First-principles data

crystal & space group & method & result \\
\hline
monoclinic AtC$_{2}$LaO$_{6}$ & C2/c & r2SCAN & electron mass (at 6° from [101]) 2.9 m_e; electron mass (at 7° from [10−1]) 9.6 m_e; electron mass (along b) 9.8 m_e \\
rhombohedral Dy$_{3}$S$_{8}$ScTl$_{4}$ & R-3m & r²SCAN+rVV10 & electron mass (in the ab plane) 1.1 m_e; electron mass (along c) 0.75 m_e \\